formula & symmetry & method & result \\
\hline
monoclinic Sr$_6$Pr$_2$Fe$_4$O$_{15}$ & C2 & PBE+U & unit cell volume 888.8 Å³; number of formula units Z 2 \\
orthorhombic TlIn$_3$Cu$_2$Cl$_4$Br$_4$ & Amm2 & PET-OMAD-S (machine-learned potential) & unit cell volume 703.1 Å³; number of atoms in the cell 28 \\